Formula  Space group  Functional  avg. distance from Se to its 2 NNs [angstrom]  avg. distance from Te to its 2 NNs [angstrom]
GaAlTe2Se  Cc  HSE06  2.344  2.657